According to optB88-vdW, L12 VPd3 has a cell volume V of 58.95 Å³, a number of atoms in the cell of 4 and a volume per atom of 14.74 Å³.
At the GGA-PBEsol level, Ge5SSe3Te in No. 160 shows a unit cell volume (hexagonal axes) of 665.3 Å³ and a number of formula units Z of 3.
According to TPSS, GeSiO4 in No. 44 has a cell volume V of 464.8 Å³ and a number of atoms in the cell of 24.
At the r²SCAN level, L12 AuAg3 in Pm-3m shows a volume of the unit cell (Z = 1) of 69.73 Å³.
At the GGA-PBEsol level, GeSe in No. 221 shows a volume of the unit cell of 39.22 Å³ and a number of formula units Z of 1.
At the GGA-PBEsol level, Al3B3N3SbP2 in No. 157 shows a cell volume of 147.7 Å³, a number of formula units Z of 1 and a volume per atom of 12.31 Å³.
At the PET-OMat-S (machine-learned potential) level, spinel MnIn2O4 shows a unit cell volume (Z = 8) of 772.5 Å³.
According to HISS, Ti3Pt2CoAl3 in No. 189 has a cell volume V (9 atoms) of 133.0 Å³ and a volume per atom of 14.78 Å³.